Computed values

Crystal	Symmetry	Theory	Remark	Result
InGaSe5	Cc	r2SCAN meta-GGA	-	conventional cell volume (28 atoms) 787.9 Å³
Au2CdSiSe2Te2	Fmm2	DFT (PBEsol)	-	conventional cell volume (32 atoms) 878.4 Å³
Ge2IrPt5Si	Pm, #6	DFT (PBE)	-	conventional cell volume (9 atoms) 140.2 Å³
RhSi4	P3121	r2SCAN meta-GGA	-	conventional cell volume 228.3 Å³; number of atoms in the cell 15
Ti3In2N	P4132	r2SCAN meta-GGA	-	conventional cell volume 369.1 Å³; number of atoms in the cell 24
Zn2Si2P3Sb	C2	SevenNet-l3i5 (machine-learned potential)	-	conventional cell volume 340.8 Å³; number of formula units Z 2; volume per atom 21.30 Å³
As2IrKMn4	P4/mmm, #123	r2SCAN meta-GGA	-	conventional cell volume 173.4 Å³; number of formula units Z 1
Pd2Ta	Immm, #71	DFT-LDA	-	conventional cell volume (Z = 2) 89.52 Å³
B2Ba2CaSe4Te2	P-1, #2	r2SCAN meta-GGA	-	conventional cell volume (11 atoms) 339.5 Å³
LiN4TiVZn	Pc, #7	r2SCAN meta-GGA	-	conventional cell volume (16 atoms) 184.6 Å³
In6N5P	P3m1	PET-MAD-S 1.6 (machine-learned potential)	-	conventional cell volume (12 atoms) 203.5 Å³
FeLa2MgSe6	R-3, #148	r2SCAN meta-GGA	doubtful	conventional cell volume (hexagonal axes) 738.1 Å³; number of formula units Z 3
Fe3Rh	R-3m, #166	r2SCAN meta-GGA	-	conventional cell volume (hexagonal axes) 152.3 Å³; number of atoms in the cell 12; volume per atom 12.69 Å³
cubic CoF3K	-	optB88-vdW	-	conventional cell volume 67.45 Å³; number of formula units Z 1
Pd	Fm-3m, #225	rSCAN	-	conventional cell volume (4 atoms) 59.67 Å³
Au3KNa2P2	R-3m, #166	optB86b-vdW	-	conventional cell volume (hexagonal axes) 556.6 Å³; number of formula units Z 3
BGe2Os2Y2	C2/m, #12	r2SCAN meta-GGA	-	conventional cell volume 251.9 Å³; number of atoms in the cell 14
BaAuSi	P-6m2	rSCAN	-	conventional cell volume 81.62 Å³; number of formula units Z 1; volume per atom 27.21 Å³
Nd2FeCrO6	P4/mmm	DFT (PBEsol)	-	conventional cell volume 108.1 Å³; number of formula units Z 1
AsGeMgP	I2_12_12_1, #24	SevenNet-0 (machine-learned potential)	-	conventional cell volume 383.6 Å³; number of formula units Z 4; volume per atom 23.97 Å³
Ta2Pd3RhAl2	I4mm	SCAN+rVV10	-	conventional cell volume 232.2 Å³; number of formula units Z 2
AgCuLa4Ni8Sb6	I-42m, #121	DFT (PBEsol)	-	conventional cell volume 755.1 Å³; number of formula units Z 2
WZr4	I4/m, #87	DFT-LDA	-	conventional cell volume 201.5 Å³; number of formula units Z 2
ordered PdGe0.5Si0.5	Pmma, #51	PET-OMat-S (machine-learned potential)	-	conventional cell volume 122.2 Å³; number of atoms in the cell 8